Calculated properties

Crystal; Space group; Case; Functional; Remark; Result; expt.
BiSbSeTe2; R3m; sheet, 1 layer; PET-OMAD-S+D3(BJ) (machine-learned potential); -; energy of cleavage 0.75 J/m^2; -
fcc Ca; Fm-3m; -; DFT (PBEsol); -; B_0 18 GPa; bulk modulus = 17.2 GPa
ScInN2; P4/nmm; -; LAK; -; calculated electronic band gap 1.11 eV; -
PbTiO3; P4mm; at 4 GPa; HSEsol; -; calculated electronic band gap 2.72 eV; -
Ca3InN3; P63/m; -; the RPA on the volume (on PBEsol's orbitals); -; V_RPA 17.35 A^3/atom; -
GeOF2; Cc; -; rev-vdW-DF2; -; magnetic moment 0.00 Bohr magnetons per atom; -
AlB2; P6/mmm; -; r2SCAN meta-GGA; -; volume per atom 8.4 A^3/atom; -
NdTc2Si2; I4/mmm; -; r2SCAN meta-GGA; "4f moments left out; the magnetic order is undecided"; E(lowest non-FM order) − E(FM) 4 meV per magnetic atom; -
CaGe3Se4; Pm; -; r2SCAN meta-GGA; -; relative mass loss Δm/m_0 for the first Se removal step 41.3 %; -
LuTe; P-6m2; -; r2SCAN+rVV10; the magnetic order is undecided; magnetic moment 0.40 Bohr magnetons per atom; -
Ag2PbO2; C2/c; -; r2SCAN meta-GGA; -; calculated electronic band gap 1.57 eV; -
NaCo(CO3)2; P-31c; -; HSE06 hybrid DFT; -; calculated electronic band gap 4.20 eV; -